DFT results

We ran PET-OMAD-S (machine-learned potential) on As-site Se (SeAs) (next to 4 In) in trigonal AlIn₃P₂As₂ (P3m1, No. 156) (1 in 8) and found that its substitution energy is -0.53 eV.
When willemite (zinc silicate) is calculated with r2SCAN, the highest polar longitudinal frequency is 1005 cm-1.
We ran r2SCAN on hexagonal AlVB₄ (P6/mmm, No. 191) and found that its largest spin moment within a sphere is 0.66 μB.
We ran r²SCAN+U on tetragonal PdNiTeO₆ (P4₂nm, No. 102) and found that its elastic constant (C11) is 229 GPa, its elastic constant (C12) is 204 GPa, its elastic constant (C13) is 133 GPa, its elastic constant (C33) is 438 GPa, its elastic constant (C44) is 104 GPa and its elastic constant (C66) is 190 GPa.